r2SCAN+rVV10 run on BaGeO2(SO4) (space group P-1) finished: unit cell volume = 1038 Å³, number of atoms in the cell = 72
PET-MAD-S 1.6 (machine-learned potential) run on Ti-Pd compound Ti4Pd (space group I4/mmm) finished: unit cell volume = 165.5 Å³, number of formula units Z = 2
PBEsol run on Al2SiO5 (space group C2/c) finished: cell volume (Z = 4) = 271.9 Å³
PBEsol run on WS2 (space group P42/mnm) finished: conventional cell volume = 108.0 Å³, number of atoms in the cell = 6
PBE run on Cd-Bi compound Cd2Bi (space group Fd-3m) finished: unit cell volume (Z = 8) = 625.6 Å³
r2SCAN run on NaTi2CO2 (space group P-3m1) finished: unit-cell volume = 62.16 Å³, number of formula units Z = 1, volume per atom = 10.36 Å³
r2SCAN run on Sr2NiBiN (space group P4/mmm) finished: unit cell volume = 117.5 Å³, number of formula units Z = 1
PBEsol run on HfV8Mo2W (space group P3m1) finished: volume of the unit cell = 171.4 Å³, number of formula units Z = 1
GFN1-xTB (tight binding) run on Ge2Sn (space group Imm2) finished: volume of the conventional unit cell (12 atoms) = 320.5 Å³
r2SCAN run on BaMgIn3 (space group I-4m2) finished: unit-cell volume (10 atoms) = 295.1 Å³
LDA run on AgAuInSb (space group P3m1) finished: conventional cell volume (Z = 1) = 87.04 Å³, volume per atom = 21.76 Å³
r2SCAN run on CsCl-type CaPd (space group Pm-3m) finished: unit cell volume (Z = 1) = 42.94 Å³, volume per atom = 21.47 Å³
PET-OMat-S (machine-learned potential) run on Si3Ge2Sn (space group Cm) finished: unit cell volume = 284.4 Å³, number of atoms in the cell = 12, volume per atom = 23.70 Å³
r2SCAN run on Hf4CN2 (space group C2/m) finished: unit-cell volume = 189.8 Å³, number of atoms in the cell = 14, volume per atom = 13.56 Å³
HSE06 run on Hg3Zn3S4Se2 (space group P3m1) finished: unit cell volume = 288.0 Å³, number of formula units Z = 1, volume per atom = 24.00 Å³
r2SCAN run on CuAu-type NaBi finished: unit-cell volume (Z = 1) = 56.50 Å³, volume per atom = 28.25 Å³
PBEsol run on Ru-Ir-Ni-Al compound RuIrNiAl3 (space group P3m1) finished: unit cell volume (Z = 1) = 76.72 Å³, volume per atom = 12.79 Å³
SevenNet-l3i5 (machine-learned potential) run on In4GeO4 (space group Cmc2_1) finished: cell volume V (36 atoms) = 832.7 Å³, volume per atom = 23.13 Å³
r2SCAN+D3(BJ) run on Ti-V compound TiV5 (space group Cmmm) finished: unit cell volume = 163.0 Å³, number of atoms in the cell = 12
PET-OMat-S (machine-learned potential) run on Ti-Rh-Cu-Al compound Ti2RhCu3Al2 (space group P3m1) finished: volume of the conventional unit cell = 116.3 Å³, number of atoms in the cell = 8
PBEsol run on MgZn5Te6 (space group P3m1) finished: unit-cell volume (Z = 1) = 345.1 Å³
PBEsol run on Pt-Ga compound Pt5Ga3 (space group Pbam) finished: unit cell volume (Z = 2) = 234.8 Å³
r2SCAN run on MnPdAu (space group P4/nmm) finished: volume of the conventional unit cell (6 atoms) = 95.64 Å³
r2SCAN run on Zr-Co-In compound Zr6CoIn2 (space group P-62m) finished: unit-cell volume (Z = 1) = 193.8 Å³
r2SCAN run on Sc2PO (space group R-3m) finished: unit-cell volume (hexagonal axes) = 175.9 Å³, number of atoms in the cell = 12
r2SCAN run on KPt7(CN)15 (space group C2) finished: cell volume (76 atoms) = 1392 Å³
LDA run on Zn4Te3Se (space group P-43m) finished: cell volume = 205.1 Å³, number of formula units Z = 1, volume per atom = 25.63 Å³
PBEsol run on vanadium tungsten tantalum carbide (VWTa2C4) (space group R-3m) finished: cell volume (hexagonal axes) = 246.5 Å³, number of atoms in the cell = 24
MACE-MPA-0+D3(BJ) (machine-learned potential) run on Ga8Te2Se5S (space group Pm) finished: unit cell volume = 411.1 Å³, number of formula units Z = 1
HSE06 run on gallium aluminum oxide (GaAlO3) (space group R-3c) finished: unit cell volume (hexagonal axes, 30 atoms) = 291.3 Å³
PBEsol run on C54 TiSi2 (space group Fddd) finished: cell volume V (24 atoms) = 331.0 Å³
r2SCAN run on Sr2FeScAsO3 (space group P4/nmm) finished: volume of the unit cell = 261.9 Å³, number of formula units Z = 2, volume per atom = 16.37 Å³